EuSbO$_{2}$Cl in Cmcm by DFT (r2SCAN) => magnetisation 0.89 T
CeTcMnSi$_{2}$ in I-4m2 by DFT (r2SCAN) => magnetisation 0.49 T, spin polarisation at Fermi level -4 %
Pd$_{14}$PtTe in Amm2 by DFT (r2SCAN) => magnetisation 0.17 T, spin polarisation at Fermi level -50 %
Mn$_{2}$TiGa in P4/mmm by DFT (r2SCAN) => magnetisation 0.76 T, spin polarisation at Fermi level -23 %